Calculations on MoPt2Si3 on InGaP2(110) with r2SCAN meta-GGA yield an interface energy E_int of 0.90 J/m^2. Calculations on TaB2 on F-terminated diamond(110) with r2SCAN meta-GGA yield an interface energy E_int of -3.02 J/m^2. With r2SCAN meta-GGA, we obtain for Ir2Si/Si(001), with segregated B an interface energy E_int of 0.20 J/m^2. Calculations on Nb5Si3/GaAs(001) with r2SCAN meta-GGA yield an interface energy E_int of 1.14 J/m^2. Calculations on Cr/6H-SiC(000-1) with r2SCAN meta-GGA yield an interface energy E_int of 2.48 J/m^2. Calculations on La on c-BN(110) with r2SCAN meta-GGA yield an interface energy E_int of 1.86 J/m^2.